First-principles data

| Crystal | Space group | System | Functional | Result |
|---|---|---|---|---|
| Ca-Au-Pb compound Ca2AuPb | P4/mmm | - | phonons alone in r2SCAN, at 300 K | mean free path of electrons at 300 K in r2SCAN 11.0 nm |
| TiV4B4P3 | P3m1 | - | phonons alone in r2SCAN, at 300 K | mean free path of electrons at 300 K in r2SCAN 10.9 nm |
| Cs4CdZnO4 | I222 | - | r2SCAN | calculated least direct gap 2.41 eV |
| potassium manganese chloride | Pm-3m | transition: Néel | r2SCAN linear response, mean field | mean-field Néel temperature by linear response 229 K |